Simulation summary

a model fitted to full electron-phonon transport (PBEsol, on bands fitted to HSE06's) run on CuCdAlS3 (space group Cm) finished: maximum n-type power factor = 5.8 μW/(cm K²)